First-principles data

Within RPA@PBEsol, cubic Co2LiGe [#225] (remark: doubtful: it includes the strain energy of another functional's geometry) is found to have an E_f of -0.16 eV atom⁻¹.

Within r²SCAN+rVV10, Cs2Ce2VSe6 [C2/m] is found to have a density of states effective mass for electrons of 21 m_0, an effective density of states for electrons at T = 300 K of 2.4e+21 cm^-3, an energy difference from the first conduction band to the next with the same spin of 0.00 eV, an E_CBM(opposite spin) − E_CBM of 0.34 eV, an effective mass of a hole (m*_h) of 26 m_0 and a hole DOS effective mass of 13 m_0.

tetragonal Ag2BeGeS4 [#82] was studied in r²SCAN shifted to the HSE06 gap, where its calculated energy difference ΔE (absorption onset minus band gap) equals 0.14 eV, its direct absorption edge (α = 10 μm⁻¹) equals 3.34 eV, its direct absorption coefficient at 589 nm equals 0.00 per μm and its ideal solar cell efficiency η (thickness L = 0.5 μm, direct absorption) equals 7.3 %.

Within r²SCAN, with PBEsol+U's ε∞, MgMnTe2 [P-4m2] is found to have a wavenumber of the highest vibrational mode at the Brillouin zone center with TO–LO splitting of 287 1/cm and a birefringence in the static limit of 0.0188.

Cu2SiSe3 [Cc] was studied in r2SCAN meta-GGA, where its phonon free energy F_ph(50 K) equals 32 meV per atom, its phonon free energy F_ph(100 K) equals 27 meV per atom, its phonon free energy F_ph(200 K) equals 7 meV per atom, its phonon free energy F_ph(298 K) equals -24 meV per atom, its phonon free energy F_ph(600 K) equals -161 meV per atom and its phonon free energy F_ph(1000 K) equals -403 meV per atom.

Electrons in Hf2TeS6 [C2/m] was studied in r²SCAN + SOC, where its thermoelectric power at 600 K and a carrier density of 1e+18 cm⁻³ equals -588 μV/K, its thermoelectric power at 600 K and a carrier density of 1e+19 cm⁻³ equals -390 μV/K, its thermoelectric power at 600 K and a carrier density of 1e+20 cm⁻³ equals -196 μV/K and its thermoelectric power at 600 K and a carrier density of 1e+21 cm⁻³ equals -79 μV/K.

Within r²SCAN with HSE06 band edges, a Ga-on-Ge antisite defect (Ga_Ge) in monoclinic BaGa2Ge2O8 [#14] (crystallographic site 4e at (0.06, 0.08, 0.74), synthesis conditions most favoring the defect) (remark: further charges may be stable) is found to have a formation energy with the Fermi level at midgap of 1.18 eV.

cubic cesium lead triiodide was studied in r²SCAN+rVV10, where its second-order elastic constant C11 equals 44.7 GPa, its second-order elastic constant C12 equals 4.9 GPa and its second-order elastic constant C44 equals 4.5 GPa.

Within r²SCAN + SOC, electrons in monoclinic YCrO4F [#12] is found to have a thermoelectric power at 300 K and a carrier density of 1e+18 cm⁻³ of -591 μV/K, a thermoelectric power at 300 K and a carrier density of 1e+19 cm⁻³ of -394 μV/K, a thermoelectric power at 300 K and a carrier density of 1e+20 cm⁻³ of -204 μV/K and a thermoelectric power at 300 K and a carrier density of 1e+21 cm⁻³ of -67 μV/K.

Li on the Zn site (Li_Zn) in defect chalcopyrite zinc gallium telluride [#82] was studied in HSE06 hybrid DFT, where its (1-/0) level relative to the valence band maximum equals 0.05 eV and its (1-/0) level's depth below the conduction band minimum equals 1.76 eV.

Au5Cu3 [P4/mmm] was studied in EAM (force field), where its compression modulus equals 140 GPa.

Within a dielectric-dependent hybrid + SOC, a Sr0.5Ba0.5TiO3/SrTi0.75Zr0.25O3 heterostructure, strained to NdGaO3 (001) is found to have a valence band offset ΔE_v (positive if lower in the second layer) of 0.428 eV, a calculated E_g(first layer) of 3.30 eV and a calculated E_g(second layer) of 3.82 eV.

orthorhombic WB2 (tungsten diboride) [#59] was studied in r2SCAN meta-GGA, where its total DOS at the Fermi energy calculated with SOC equals 0.13 per eV per atom and its cohesive energy with SOC equals 7.01 eV atom⁻¹.

Within r2SCAN meta-GGA, hexagonal BaCaReN3 [#194] is found to have a m_h (∥ ab) of 19 m_0 and a hole effective mass along the c axis of 0.31 m_0.

Bi4SSeTe4 [Cm] was studied in r²SCAN+rVV10, where its harmonic mean of the directional hole effective masses equals 0.282 m_0.

Within r2SCAN meta-GGA, Sc4AuGeC2 [P-6m2] is found to have a volume per atom of 16.7 Å³ per atom.

Ba4NiFe3O12 [R-3m] was studied in r²SCAN+U, where its crystallographic density D_x equals 6.23 g/cm³.

Within r2SCAN meta-GGA, hexagonal Y3IrPd2Sn3 [#189] is found to have a bare plasma frequency ω_pl of 3.40 eV, a Fermi-surface rms average of v_F of 4.74 ×10⁵ m/s, a ρ_0λ product of 20.9 ×10⁻¹⁶ Ω m², a lowest plasma frequency ω_p of 2.96 eV, an ω_p,max of 4.13 eV and a ρ × λ (best axis) of 14.5 ×10⁻¹⁶ Ω m².

triclinic ZnGa2SeS3 [#1] was studied in HSE06 hybrid DFT, where its calculated band gap equals 3.16 eV.

hexagonal ZrPdGa [#194] was studied in HSE06 hybrid DFT (remark: without LO-TO splitting), where its ω_max(Γ) equals 256 1/cm.

Within r2SCAN meta-GGA, tetragonal CaCu6Ge2 [#123] is found to have a CIELAB lightness L* of 81, a CIELAB a* (+ red, − green) of 2, a CIELAB yellow-blue coordinate b* of 3 and a chroma in the CIE L*a*b* colour space of 4.

Mg5InSn3 [P63/mcm] was studied in r2SCAN meta-GGA, where its 450 nm reflectance equals 77 %, its 550 nm reflectance equals 78 %, its 633 nm reflectance equals 78 % and its 650 nm reflectance equals 78 %.

Within r2SCAN meta-GGA, orthorhombic W3Ni2Ir2 [#65] is found to have an electric field gradient V_zz at Ni of 4.67 ×10²¹ V/m², a Ni quadrupolar asymmetry parameter η_Q of 0.16, a Ni quadrupolar coupling constant C_Q (absolute value) of 18.3 MHz and a highest NQR transition frequency for Ni of 9.17 MHz.

ZnB2S4O16 [P21/c] was studied in r2SCAN meta-GGA, where its second-order elastic constant C46 equals 11.6 GPa.